First-principles data

Hg1 Pt2 S2 Se2 (P2/m) by TASK => calculated band gap 0.8 eV